Simulation summary

| formula | symmetry | functional | result |
|---|---|---|---|
| RuY$_{2}$Zn | Fm$\bar{3}$m, cubic | r2SCAN meta-GGA | cell volume V (Z = 4) 333.3 Å³ |
| Zr5B3 | P-3m1 | r2SCAN meta-GGA | volume of the conventional unit cell 257.0 Å³; number of atoms in the cell 16 |